Simulation summary

crystal & space group & method & unit cell volume [Å³] & number of formula units Z & volume per atom [Å³] \\
\hline
Cd4STe2Se & Pmm2 & MACE-MPA-0 (machine-learned potential) & 257.3 & 1 & 32.16 \\